[r2SCAN+rVV10] Cmcm AgCuS(100) on R-3m RbHoS₂(0001): separation work = 0.33 J/m2, shortest interatomic distance across the interface = 3.48 angstrom
[r2SCAN] AlN (space group P63mc), P migration by the vacancy mechanism, wurtzite, on N's site, paired with a vacancy of N, charge +1: (0 0 1) in-plane migration barrier = 4.90 eV, maximum E_saddle among steps that move the dopant = 3.63 eV, three-dimensional diffusion barrier (upper limit) = 5.00 eV
[r2SCAN+rVV10] CsCeNiS₃ (space group Cmcm): electron effective mass for density of states calculations = 8.7 m₀, electron effective density of states (Nc) at 300 K = 6.5e+20 cm^-3, spacing of the two lowest conduction bands in the spin channel of the CBM = 0.00 eV, mh* = 8.0 m₀, effective hole mass for density of states calculations = 10 m₀, effective DOS Nv (T = 300 K) = 7.9e+20 cm^-3
[r2SCAN] Ag₂ZnF₅(001) slab (space group Cc), terminated by F over Ag: avg. surface energy γs = 0.41 J/m2, tensile surface stress averaged over both faces and all in-plane directions = 0.5 N/m
[r2SCAN+rVV10] KThPt2Sb2 (space group P-3m1): ε2^inter(0.5 eV) = 14, ε2^inter(0.75 eV) = 7.2, ε2^inter(1 eV) = 21, ε2^inter(1.25 eV) = 16, ε2^inter(1.5 eV) = 11, ε2^inter(2 eV) = 12
[LDA] ScV₂(110) slab (space group I4/mmm), 11.2 Å thin film: vacuum work function = 4.17 eV
[r2SCAN+U] Cu2ZnO3 (space group I-4m2): magnetic moment per atom = 0.00 μ_B/atom
[DD-RSH-CAM] Ba2PbB6O12 (space group R-3), neutral Pb interstitial, 42-atom cell: calculated maximum bandgap in the neighbourhood of the Fermi energy = 2.807 eV, calculated ε(lowest unoccupied) − ε(highest occupied) = 2.807 eV